When D88 Mn5Ge3 is calculated with r2SCAN, the net magnetic moment is 14.51 μB/formula unit. When triclinic Cu4VO5 (space group P1, #1) is calculated with r2SCAN, the magnetic moment per formula unit is 0.00 μB. When Fe2CoSb3 (space group P63/mmc) is calculated with r2SCAN, the magnetic moment is 0.00 μB/formula unit. When Fe6Ni3SiGe2 (space group Imm2) is calculated with vdW-DF2 (remark: another spin order may be lower), the total spin moment is 15.01 μB per formula unit. We ran r²SCAN+rVV10 on rhombohedral CoPtCu2Au7O2 (space group R3m, #160) and found that its net moment is 0.00 μB/formula unit. We ran PBEsol on Bi2O2Te (space group I4/mmm) and found that its total magnetic moment is 0.00 μB/formula unit. When monoclinic Fe4Pt4AlGa (space group P2/m, #10) is calculated with PBEsol+SOC (remark: another spin order may be lower), the net magnetic moment per formula unit is 11.01 μB. We ran r²SCAN+rVV10 on rhombohedral BaLa3Se4 (space group R-3m, #166) and found that its total magnetic moment is 0.00 μB per formula unit.